DFT results

Au1 Hf1 Si2 (space group P4/nmm, no. 129) by PBEsol => cell volume (Z = 2) 131.3 Å³, volume per atom 16.41 Å³
Au2 Fe1 (space group I4/mmm, no. 139) by r²SCAN => unit cell volume (Z = 2) 95.82 Å³
Al1 N2 Sc1 (space group C2/m, no. 12) by PBEsol => unit-cell volume 235.4 Å³, number of formula units Z 6
Cs3 In1 Tl2 (space group C2/m, no. 12) by PBE => volume of the unit cell (Z = 4) 1224 Å³
C1 O4 Si1 (space group C2221, no. 20) by MACE-MPA-0 (machine-learned potential) => unit cell volume (Z = 4) 255.0 Å³
Ga2Al2NP3 (space group R3m) by HSE06 => unit cell volume (hexagonal axes) 425.4 Å³, number of atoms in the cell 24
Lu6 S12 W1 (space group R-3, no. 148) by SevenNet-0 (machine-learned potential) => volume of the unit cell (hexagonal axes) 1272 Å³, number of atoms in the cell 57
Mo1 Te4 W1 (space group P-6m2, no. 187) by rev-vdW-DF2 => unit cell volume 154.1 Å³, number of formula units Z 1
Ga1 Na1 Te2 (space group I4/mcm, no. 140) by r²SCAN => cell volume 465.4 Å³, number of atoms in the cell 16
H5 K3 Zn1 (space group I4/mcm, no. 140) by r²SCAN => unit cell volume 619.6 Å³, number of formula units Z 4
Ni8 Ru8 Sc6 Si7 (space group Fm-3m, no. 225) by r²SCAN => unit cell volume 1588 Å³, number of atoms in the cell 116
Bi1 Cl6 Na1 Rb2 (space group P4/mmm, no. 123) by LDA => unit cell volume (10 atoms) 304.1 Å³
Bi1 Ga1 S2 (space group R-3m, no. 166) by PBEsol => unit cell volume (hexagonal axes, Z = 3) 269.0 Å³, volume per atom 22.41 Å³
Y3Pd2Sn3 (space group P-62m) by r²SCAN => unit cell volume (Z = 1) 188.5 Å³, volume per atom 23.57 Å³
AgSbSn (space group Pmc21) by PBEsol => cell volume V 143.1 Å³, number of formula units Z 2, volume per atom 23.86 Å³
Al1 N4 Sc3 (space group P21/m, no. 11) by PET-MAD-S 1.6 (machine-learned potential) => conventional cell volume 168.5 Å³, number of formula units Z 2